Formula & Symmetry & System & expt. & Theory & Calculated E$_g$ [eV] \\
\hline
monoclinic Al$_4$GaP$_2$Sb$_2$As & C2 & - & - & HSE06 & 1.43 \\
rhombohedral NaH$_3$N$_3$C$_3$O$_3$Cl & R3m & -0.75% (0001) biaxial strain & - & GW (G0W0@HSE06) & 8.95 \\
monoclinic PaCa$_2$Rb$_3$S$_6$ & C2/m & - & - & HSE06 & 3.53 \\
TaN & I41md & +1.6% biaxial strain in the (001) plane & unstrained TaN (ε, hexagonal B35): band gap = 0 eV (a metal, no gap) & GLLB-SC & 1.12 \\